{"formula": "CaGa2O(BO3)2", "sg": "#155", "xc": "r2SCAN", "largest electrons' part of the Pockels coefficient [pm/V]": 1.07}